| crystal | space group | experimental value | theory | remark | ΔHf [eV/atom] |
|---|---|---|---|---|---|
| Rh7Co intermetallic | Fm-3m, no. 225 | - | r2SCAN meta-GGA | not the ground state; doubtful | 0.0 |
| V2OF5 | P1, no. 1 | - | r2SCAN+U | - | -3.0 |
| beta-KrF2 | P42/mnm | KrF2 (solid): formation enthalpy = 20 kJ/mol (298 K) | r2SCAN meta-GGA | - | -0.1 |
| lanthanum gallium tin oxide (La3Ga5SnO14) | P321, no. 150 | - | r2SCAN meta-GGA | - | -2.6 |
| ZnS | R3m | ZnS (sphalerite, F-43m): formation enthalpy = -205.98 kJ/mol (298.15 K) | r2SCAN meta-GGA | - | -1.0 |
| Ca3CdTe4O16 | P2, no. 3 | - | r2SCAN meta-GGA | - | -1.8 |
| Ni8Si2Sb | C2/m | - | r2SCAN meta-GGA | - | -0.3 |
| MgLu2SiO6 | I4/m, no. 87 | - | MS-PBEl | - | -3.0 |